r2SCAN+rVV10 predicts that orthorhombic Ag$_{3}$AuGa$_{4}$Te$_{8}$ (space group #17) has an energy of formation of -0.28 eV per atom.
r2SCAN meta-GGA gives monoclinic GeO$_{2}$ (110) (space group #12) (11.3 Å film) a surface energy of 1.89 J/m².